Simulation summary

compound  symmetry  method  remark  result
CuAlSiSe4  I-4, #82  r2SCAN+rVV10  -  conventional cell volume (Z = 2) 319.3 Å³
BaSrTi2O6  Amm2  rigid-ion Morse (force field)  doubtful  conventional cell volume 249.0 Å³; number of atoms in the cell 20
Ti3O4(TeO3)2  P-1, #2  HSE06 hybrid DFT  -  conventional cell volume 181.8 Å³; number of atoms in the cell 15
Hf4GaAlN2  P-6m2, #187  HSE06 hybrid DFT  -  conventional cell volume 124.4 Å³; number of atoms in the cell 8; volume per atom 15.55 Å³
KSr3Nb4O12  Im-3m, #229  r2SCAN meta-GGA  -  conventional cell volume (Z = 2) 522.4 Å³; volume per atom 13.06 Å³
WOI2  C2/m  r2SCAN+rVV10  -  conventional cell volume 406.2 Å³; number of formula units Z 4
ordered ScSe0.75S0.25  P-3m1, #164  r2SCAN meta-GGA  -  conventional cell volume 157.0 Å³; number of atoms in the cell 8; volume per atom 19.63 Å³
2H-NbS2  -  PBE+D3(BJ)  -  conventional cell volume 112.2 Å³; number of formula units Z 2
BaSr2Zr3O9  P4/mmm, #123  rigid-ion Morse (force field)  -  conventional cell volume (15 atoms) 217.7 Å³; volume per atom 14.51 Å³
BaNa2GeSSe3  P1, #1  SevenNet-l3i5+D3(BJ) (machine-learned potential)  -  conventional cell volume 205.6 Å³; number of atoms in the cell 8; volume per atom 25.70 Å³
MgZn3Hg2Te2Se4  Cm, #8  HSE06 hybrid DFT  -  conventional cell volume (Z = 2) 663.3 Å³
ZnSe  R3m  DFT (PBEsol)  -  conventional cell volume (hexagonal axes) 402.5 Å³; number of formula units Z 9